With DFT-PBEsol, we obtain for cubic barium plutonate (remark: other calculations of this phase find no net moment) a magnetic moment of 4.0 μB/formula unit.